DFT results

| formula | symmetry | method | remark | result |
|---|---|---|---|---|
| Al2InAs3 | Pmn2_1, No. 31 | PET-OMAD-S (machine-learned potential) | - | frequency of the lowest Γ-point optical mode (negative values denote imaginary frequencies) 42.55 cm-1; mean linear thermal expansivity at room temperature 3.869 ppm/°C; average Grüneisen parameter at room temperature 0.467; Cp(300 K) 136.68 J/(mol K); S at 298.15 K 194.88 J/(mol K) |
| Cs4Th3PuS8 | R-3m | r²SCAN+rVV10 | - | energy above hull (E_hull) 38 meV/atom; cohesive energy per atom 5.11 eV/atom; total DOS at the Fermi energy 0.44 per eV per atom; unrenormalized Sommerfeld coefficient γ0 16.6 mJ/(mol K²); density 5.94 g/cc; DFT+SOC formation energy -1.942 eV/atom |
| Ga5Zn | P4/mmm, No. 123 | DFT (r2SCAN) | - | energy above hull (E_hull) 128 meV/atom; cohesive energy per atom 2.48 eV/atom; total DOS at the Fermi energy 0.32 per eV per atom; unrenormalized Sommerfeld coefficient γ0 4.50 mJ/(mol K²); density 6.67 g/cc |
| Mg2Ge3O8 | C2/m, No. 12 | r²SCAN, harmonic | - | ratio of the frequencies just above and just below the lowest phonon gap in r2SCAN (1 for a gapless spectrum) 1; r2SCAN zero-point vibrational energy 79.5 meV/atom; vibrational entropy S_vib at 298 K (r2SCAN) 185 J/(mol K) |
| amorphous Si86Y14 oxynitride with 72% N | - | r²SCAN+rVV10 | a learned potential made the glass | vibrational entropy at 300 K 1.46 k_B per atom; ZPE 104 meV/atom |
| AgPdBaGe2 | I-4m2, No. 119 | DFT (r2SCAN) | - | energy above hull (E_hull) 67 meV/atom; cohesive energy per atom 3.84 eV/atom; total DOS at the Fermi energy 0.47 per eV per atom; unrenormalized Sommerfeld coefficient γ0 5.55 mJ/(mol K²); density 7.50 g/cc |
| Ni2Mg2Ge3 | C2/m, No. 12 | DFT (r2SCAN) | - | energy above hull (E_hull) 93 meV/atom; cohesive energy per atom 3.70 eV/atom; total DOS at the Fermi energy 0.34 per eV per atom; unrenormalized Sommerfeld coefficient γ0 5.53 mJ/(mol K²); density 5.93 g/cc |
| Y2LaSb3 | Immm, No. 71 | r²SCAN+rVV10 | - | energy above hull (E_hull) 16 meV/atom; cohesive energy per atom 4.98 eV/atom; total DOS at the Fermi energy 0.10 per eV per atom; unrenormalized Sommerfeld coefficient γ0 1.50 mJ/(mol K²); density 6.03 g/cc; DFT+SOC formation energy -1.431 eV/atom |